First-principles data

At the r2SCAN+rVV10 level, Pd3P2Se6S2 (space group P-3m1) (temperature: 300 K) shows a lattice thermal conductivity along the a axis within a single 100 nm grain of 1.3 W/(m K), a κ_L along b in a single 100 nm grain of 1.3 W/(m K) and an intragranular κ_lat along the c axis (grain size 100 nm) of 0.83 W/(m K). At the r2SCAN+rVV10 level, Ba3Se2S (space group Immm) (temperature: 600 K) shows a lattice thermal conductivity along the a axis within a single 100 nm grain of 1.9 W/(m K), a κ_L along b in a single 100 nm grain of 1.9 W/(m K) and an intragranular κ_lat along the c axis (grain size 100 nm) of 1.7 W/(m K). At the DFT (r2SCAN) level, Ga2SeS2 (space group Cc) (at 300 K) shows a lattice thermal conductivity along the a axis within a single 100 nm grain of 3.2 W/(m K), a κ_L along b in a single 100 nm grain of 2.9 W/(m K) and an intragranular κ_lat along the c axis (grain size 100 nm) of 4.5 W/(m K). At the r2SCAN+rVV10 level, ordered BaTe0.5S0.5 (space group R-3m) (temperature: 600 K) shows a lattice thermal conductivity along the a axis within a single 100 nm grain of 1.3 W/(m K), a κ_L along b in a single 100 nm grain of 1.3 W/(m K) and an intragranular κ_lat along the c axis (grain size 100 nm) of 1.5 W/(m K). According to r2SCAN+U, Ta2CoMg2O8 (space group C2/c) (temperature: 600 K) has a lattice thermal conductivity along the a axis within a single 100 nm grain of 2.0 W/(m K), a κ_L along b in a single 100 nm grain of 2.3 W/(m K) and an intragranular κ_lat along the c axis (grain size 100 nm) of 2.9 W/(m K). At the r2SCAN+rVV10 level, InAlS3 (space group Cmc21) (at 300 K) shows a lattice thermal conductivity along the a axis within a single 100 nm grain of 4.8 W/(m K), a κ_L along b in a single 100 nm grain of 0.56 W/(m K) and an intragranular κ_lat along the c axis (grain size 100 nm) of 3.4 W/(m K). According to DFT (r2SCAN), MoTaBa2N5 (space group Cmc2_1) (temperature: 600 K) has a lattice thermal conductivity along the a axis within a single 100 nm grain of 2.8 W/(m K), a κ_L along b in a single 100 nm grain of 0.79 W/(m K) and an intragranular κ_lat along the c axis (grain size 100 nm) of 0.88 W/(m K). According to DFT (r2SCAN), orthorhombic NaTaO3 (space group Pnma) (at 300 K) has a lattice thermal conductivity along the a axis within a single 100 nm grain of 4.3 W/(m K), a κ_L along b in a single 100 nm grain of 4.0 W/(m K) and an intragranular κ_lat along the c axis (grain size 100 nm) of 4.3 W/(m K). At the r2SCAN+U level, TaZr2MnO8 (space group C2/m) (temperature: 600 K) shows a lattice thermal conductivity along the a axis within a single 100 nm grain of 3.0 W/(m K), a κ_L along b in a single 100 nm grain of 3.1 W/(m K) and an intragranular κ_lat along the c axis (grain size 100 nm) of 3.5 W/(m K). According to DFT (r2SCAN), ZnLu2O4 (space group C2/m) (temperature: 300 K) has a lattice thermal conductivity along the a axis within a single 100 nm grain of 2.4 W/(m K), a κ_L along b in a single 100 nm grain of 2.3 W/(m K) and an intragranular κ_lat along the c axis (grain size 100 nm) of 2.4 W/(m K). According to DFT (r2SCAN), NiBiIO6 (space group P-31c) (temperature: 600 K) has a lattice thermal conductivity along the a axis within a single 100 nm grain of 2.3 W/(m K), a κ_L along b in a single 100 nm grain of 2.3 W/(m K) and an intragranular κ_lat along the c axis (grain size 100 nm) of 2.0 W/(m K). At the DFT (r2SCAN) level, AlMnGe (space group Pnma) (temperature: 600 K) shows a lattice thermal conductivity along the a axis within a single 100 nm grain of 1.6 W/(m K), a κ_L along b in a single 100 nm grain of 1.9 W/(m K) and an intragranular κ_lat along the c axis (grain size 100 nm) of 1.7 W/(m K). According to r2SCAN+U, FeCuBaF7 (space group Cc) (temperature: 300 K) has a lattice thermal conductivity along the a axis within a single 100 nm grain of 1.3 W/(m K), a κ_L along b in a single 100 nm grain of 1.2 W/(m K) and an intragranular κ_lat along the c axis (grain size 100 nm) of 1.1 W/(m K). At the r2SCAN+U level, CrMn3O6 (space group R-3) (temperature: 300 K) shows a lattice thermal conductivity along the a axis within a single 100 nm grain of 4.5 W/(m K), a κ_L along b in a single 100 nm grain of 4.5 W/(m K) and an intragranular κ_lat along the c axis (grain size 100 nm) of 4.2 W/(m K). According to DFT (r2SCAN), MnNd2BaS5 (space group I4/mcm) (temperature: 300 K) has a lattice thermal conductivity along the a axis within a single 100 nm grain of 1.1 W/(m K), a κ_L along b in a single 100 nm grain of 1.1 W/(m K) and an intragranular κ_lat along the c axis (grain size 100 nm) of 0.95 W/(m K). According to DFT (r2SCAN), RuBi2CaO8 (space group P2/m) (temperature: 300 K) has a lattice thermal conductivity along the a axis within a single 100 nm grain of 3.1 W/(m K), a κ_L along b in a single 100 nm grain of 3.3 W/(m K) and an intragranular κ_lat along the c axis (grain size 100 nm) of 3.0 W/(m K). At the DFT (r2SCAN) level, Bi2TmO4Br (space group P4/mmm) (temperature: 300 K) shows a lattice thermal conductivity along the a axis within a single 100 nm grain of 6.4 W/(m K), a κ_L along b in a single 100 nm grain of 6.4 W/(m K) and an intragranular κ_lat along the c axis (grain size 100 nm) of 0.83 W/(m K). At the r2SCAN+rVV10 level, BaAu2SiSe3S (space group P1) (at 300 K) shows a lattice thermal conductivity along the a axis within a single 100 nm grain of 1.3 W/(m K), a κ_L along b in a single 100 nm grain of 0.74 W/(m K) and an intragranular κ_lat along the c axis (grain size 100 nm) of 0.79 W/(m K). At the DFT (r2SCAN) level, InSbO4 (space group Cmmm) (temperature: 300 K) shows a lattice thermal conductivity along the a axis within a single 100 nm grain of 19 W/(m K), a κ_L along b in a single 100 nm grain of 10 W/(m K) and an intragranular κ_lat along the c axis (grain size 100 nm) of 26 W/(m K). At the r2SCAN+U level, Al2FeTeO8 (space group Cmmm) (temperature: 300 K) shows a lattice thermal conductivity along the a axis within a single 100 nm grain of 21 W/(m K), a κ_L along b in a single 100 nm grain of 12 W/(m K) and an intragranular κ_lat along the c axis (grain size 100 nm) of 28 W/(m K). According to r2SCAN+U+rVV10, MnBr2 (space group P-3m1) (at 300 K) has a lattice thermal conductivity along the a axis within a single 100 nm grain of 3.1 W/(m K), a κ_L along b in a single 100 nm grain of 3.1 W/(m K) and an intragranular κ_lat along the c axis (grain size 100 nm) of 0.50 W/(m K). At the r2SCAN+rVV10 level, FeCoS2 (space group Aem2) (temperature: 300 K) shows a lattice thermal conductivity along the a axis within a single 100 nm grain of 7.2 W/(m K), a κ_L along b in a single 100 nm grain of 7.9 W/(m K) and an intragranular κ_lat along the c axis (grain size 100 nm) of 1.2 W/(m K). At the DFT (r2SCAN) level, alpha-Ce2S3 (temperature: 300 K) shows a lattice thermal conductivity along the a axis within a single 100 nm grain of 1.5 W/(m K), a κ_L along b in a single 100 nm grain of 2.7 W/(m K) and an intragranular κ_lat along the c axis (grain size 100 nm) of 1.3 W/(m K). According to DFT (r2SCAN), tetragonal YOCl (space group P4/nmm) (temperature: 300 K) has a lattice thermal conductivity along the a axis within a single 100 nm grain of 5.9 W/(m K), a κ_L along b in a single 100 nm grain of 5.9 W/(m K) and an intragranular κ_lat along the c axis (grain size 100 nm) of 1.4 W/(m K). At the r2SCAN+U level, Fe3BO3F3 (space group P6_3/m) (temperature: 600 K) shows a lattice thermal conductivity along the a axis within a single 100 nm grain of 1.8 W/(m K), a κ_L along b in a single 100 nm grain of 1.8 W/(m K) and an intragranular κ_lat along the c axis (grain size 100 nm) of 3.0 W/(m K). At the r2SCAN+rVV10 level, TeSeF (space group P-1) (at 300 K) (remark: metallic, and in good metals electrons carry most of the heat; the lattice part leaves out scattering by electrons, so may be too high) shows a lattice thermal conductivity along the a axis within a single 100 nm grain of 4.8 W/(m K), a κ_L along b in a single 100 nm grain of 1.3 W/(m K) and an intragranular κ_lat along the c axis (grain size 100 nm) of 1.4 W/(m K). At the DFT (r2SCAN) level, BeZn3O4 (space group I-42m) (temperature: 600 K) shows a lattice thermal conductivity along the a axis within a single 100 nm grain of 6.3 W/(m K), a κ_L along b in a single 100 nm grain of 6.3 W/(m K) and an intragranular κ_lat along the c axis (grain size 100 nm) of 5.4 W/(m K). According to DFT (r2SCAN), Cu2PO5H (space group P2_1/c) (temperature: 300 K) has a lattice thermal conductivity along the a axis within a single 100 nm grain of 1.1 W/(m K) and an intragranular κ_lat along the c axis (grain size 100 nm) of 1.3 W/(m K). At the r2SCAN+rVV10 level, SnP2O6F2 (space group P-3) (temperature: 300 K) shows a lattice thermal conductivity along the a axis within a single 100 nm grain of 4.5 W/(m K), a κ_L along b in a single 100 nm grain of 4.5 W/(m K) and an intragranular κ_lat along the c axis (grain size 100 nm) of 0.78 W/(m K). According to r2SCAN+U, orthorhombic perovskite MnCaO3 (temperature: 300 K) has a lattice thermal conductivity along the a axis within a single 100 nm grain of 6.3 W/(m K), a κ_L along b in a single 100 nm grain of 6.3 W/(m K) and an intragranular κ_lat along the c axis (grain size 100 nm) of 5.9 W/(m K). According to r2SCAN+rVV10, ordered Rb1.5Na0.5ThS3 (space group C2/m) (temperature: 300 K) has a lattice thermal conductivity along the a axis within a single 100 nm grain of 1.3 W/(m K), a κ_L along b in a single 100 nm grain of 1.2 W/(m K) and an intragranular κ_lat along the c axis (grain size 100 nm) of 1.2 W/(m K). At the DFT (r2SCAN) level, MnY6Si2S14 (space group P3) (temperature: 600 K) shows a lattice thermal conductivity along the a axis within a single 100 nm grain of 0.94 W/(m K), a κ_L along b in a single 100 nm grain of 0.94 W/(m K) and an intragranular κ_lat along the c axis (grain size 100 nm) of 1.0 W/(m K).